Task: estimate the rMS-RPBEl result for rhombohedral NaTmSe2 (R-3m) (remark: another spin order may be lower).
Answer: magnetic moment 1.95 μB per formula unit

Q: What does r²SCAN+rVV10 give for cubic ReTeS (F-43m)?
A: The magnetic moment is 0.00 μB per formula unit.

Q: What does r²SCAN give for trigonal CoCuAl3 (P3m1)?
A: The magnetic moment is 0.00 μB per formula unit.

Q: What does PBE give for orthorhombic Fe3PtPd4Ni4 (Pmm2) (remark: another spin order may be lower)?
A: The magnetic moment is 13.49 μB per formula unit.

Q: What does vdW-DF2 give for IrNi2Cu2 (Imm2)?
A: The magnetic moment is 0.00 μB per formula unit.

Q: What does r²SCAN give for YAlO3 perovskite?
A: The magnetic moment is 0.00 μB per formula unit.

Task: estimate the mBEEF result for monoclinic Fe4RhPt (P2/m) (remark: another spin order may be lower).
Answer: magnetic moment 13.41 μB per formula unit

Task: estimate the r²SCAN result for orthorhombic ScNi2B4 (Immm).
Answer: magnetic moment 0.19 μB per formula unit

Task: estimate the r²SCAN result for NiRhF6 (P-3) (remark: another spin order may be lower).
Answer: magnetic moment 1.67 μB per formula unit

Q: What does HSE06 give for monoclinic H8Fe3P2O12 (P2_1/c) (remark: other calculations of this phase find no net moment)?
A: The magnetic moment is 12.0 μB per formula unit.

Task: estimate the r²SCAN result for orthorhombic Y5Pd4 (Cmcm).
Answer: magnetic moment 0.00 μB per formula unit

Q: What does r²SCAN give for orthorhombic FeCu (Cmme)?
A: The magnetic moment is 0.00 μB per formula unit.

Q: What does r²SCAN give for CuGe2O5 (C2/m)?
A: The magnetic moment is 0.00 μB per formula unit.

Q: What does r²SCAN give for cubic CaYReH6 (F-43m)?
A: The magnetic moment is 0.00 μB per formula unit.

Q: What does r²SCAN+rVV10 give for cubic Sr2SiS4 (Fd-3m)?
A: The magnetic moment is 0.00 μB per formula unit.

Task: estimate the r²SCAN result for SrMgMnPt2 (I-4m2) (remark: not the ground state).
Answer: magnetic moment 4.50 μB per formula unit

Q: What does r²SCAN give for orthorhombic Ti4GaC2 (Pmma)?
A: The magnetic moment is 0.00 μB per formula unit.

Task: estimate the r²SCAN result for orthorhombic Ba3LaAl8 (Pmma) (remark: the magnetic order is undecided).
Answer: magnetic moment 0.85 μB per formula unit

Task: estimate the PBE result for rhombohedral PdNi6 (R-3).
Answer: magnetic moment 4.28 μB per formula unit

Q: What does PBE give for MnFeCo6 (Fm-3m) (remark: doubtful; another spin order may be lower)?
A: The magnetic moment is 13.69 μB per formula unit.

Q: What does r²SCAN give for ThNBr (P4/nmm)?
A: The magnetic moment is 0.00 μB per formula unit.

Task: estimate the PBEsol result for hexagonal VCu3 (P6_3/mmc) (remark: not the ground state).
Answer: magnetic moment 1.55 μB per formula unit

Q: What does rev-vdW-DF2 give for orthorhombic BiInSe3 (Ama2)?
A: The magnetic moment is 0.00 μB per formula unit.

Q: What does r²SCAN+rVV10 give for monoclinic TlAgCd2Se4 (Cm)?
A: The magnetic moment is 0.00 μB per formula unit.